Simulation summary

crystal & symmetry & system & functional & remark & magnetization M [μ_B/atom] & lab value \\
\hline
Y₂Co₃P₄ & P4̄m2, #115 & - & r2SCAN & - & 0.08 & - \\
Rb₂TcClF₅ & I4mm, #107 & - & r2SCAN & - & 0.00 & - \\
CoNi₃S₄ & P4̄3m, #215 & - & MGGAC & - & 0.16 & - \\
TaCo₂Rh & P4/mmm, #123 & - & r2SCAN & - & 0.45 & - \\
NiPtF₆ & R3̄, #148 & ε_biax = +0.75% in the (101̄0) plane & HSE06 & - & 0.25 & unstrained NiPtF6 (LiSbF6 type, R-3): saturation moment per atom 0.136 μB (4.2 K, magnetization vs 1/H) \\
GeCu2O4 & C2/c & +1.2% uniaxial strain along [100] & r2SCAN & - & 0.00 & - \\
LiCaPb & P6̄m2, #187 & - & r2SCAN & - & 0.00 & - \\
Rb₂AgMnBr₅ & Cmc2₁, #36 & - & r2SCAN+U+rVV10 & - & 0.00 & - \\
Ca3Y3MnS8 & R-3m & - & r2SCAN & - & 0.00 & - \\
Ir₂NiO₆(001) surface & P4₂/mnm, #136 & film thickness 9.2 Å & PBEsol & - & 0.15 & - \\
MgMoO₃ & Pnma, #62 & - & r2SCAN+U & - & 0.00 & - \\
NaMnVO₄ & Pnma, #62 & - & r2SCAN+U & - & 0.00 & - \\
BaNb₃S₆ & P6₃/mcm, #193 & - & r2SCAN & - & 0.00 & - \\
CrAs₂(110) surface & Cmc2₁, #36 & film thickness 8.8 Å & rMS-RPBEl & - & 0.81 & - \\
KCaNpBr₆ & P3̄1c, #163 & - & r2SCAN+U & - & 0.44 & - \\
Li₂W₂O₇ & P1̄, #2 & - & r2SCAN+rVV10 & - & 0.00 & - \\
PrNi₂AlSi₂ & Cmmm, #65 & - & PBEsol & 4f moments left out & 0.00 & - \\
Cu₂V₇S₁₂ & P1̄, #2 & - & r2SCAN & - & 0.62 & - \\
MnFe₃Ga₂ & C2/c, #15 & - & r2SCAN & - & 1.66 & - \\
MnPdCu₂ & P4/mmm, #123 & - & r2SCAN & - & 1.18 & - \\
Ru4OsGa5Al5 & I4 & - & r2SCAN & - & 0.00 & - \\
MoPt & P4/mmm, #123 & - & r2SCAN & - & 0.00 & - \\
Ce₂PuHf₃N₆ & C2/m, #12 & - & r2SCAN & - & 0.00 & - \\
NpCu₄Al₈ & I4/mmm, #139 & ε_biax = +4.5% in the (001) plane & HSE06 & - & 0.32 & - \\